DFT results

At the WC level, TiSi2C3 (P3m1) ((0001)-plane biaxial strain: +1.5%, cell clamped out of plane) shows a calculated smallest direct gap of 1.293 eV.
According to DFT-PBEsol, rock salt SrS has a calculated smallest direct gap of 2.770 eV. Measurements on SrS (Fm-3m) find a smallest direct gap of 4.83 eV (NaCl structure, 2 K, at X).
According to DFT-PBEsol, SnGe3Si2N8 (Imm2) has a calculated smallest direct gap of 2.220 eV.
At the HSEsol level, Ti2ZrPb3O9 (P4/mmm) shows a calculated smallest direct gap of 2.918 eV.
At the HSE06@PBE level, an antifluorite Na2Te(1 1 0) slab (thickness t = 12.9 Å) shows a calculated smallest direct gap of 2.776 eV.
According to GLLB-SC, ordered Ga0.5Al0.5N (P3m1) has a calculated smallest direct gap of 4.576 eV.
According to GW (G0W0 from PBE), AlBPSb (P3m1) (uniaxial strain ε = +2.4% along [0001]) has a calculated smallest direct gap of 1.938 eV.
At the AM05 level, hexagonal Li3P (P63/mmc) (+2% biaxial strain in the (0001) plane) shows a calculated smallest direct gap of 2.053 eV.